[PBEsol] NaLiTe in P-62m: conventional cell volume (Z = 3) = 216.0 Å³
[r2SCAN+D3(BJ)] Na2Ba2UO2S4 in P-1: conventional cell volume = 252.3 Å³, number of atoms in the cell = 11, volume per atom = 22.94 Å³